{"formula": "NaCeBe2H8 (sodium cerium beryllium hydride)", "sg": "R-3, #148", "xc": "r2SCAN shifted to the HSE06 gap", "ordinary index no at 589 nm (E ⊥ c)": 1.88, "refractive index nc at 589 nm": 1.82}
{"formula": "AgZn2Al", "sg": "Pmmm", "xc": "r2SCAN meta-GGA", "electron occupation of the 4d subshell per silver atom": 9.8, "mean energy of the filled silver 4d states measured from the Fermi level [eV]": -5.87, "electron occupation of the 3d subshell per zinc atom": 10, "mean energy of the filled zinc 3d states measured from the Fermi level [eV]": -8.07, "electron occupation of the 3p subshell per aluminum atom": 3.0, "mean energy of the filled aluminum 3p states measured from the Fermi level [eV]": -4.29}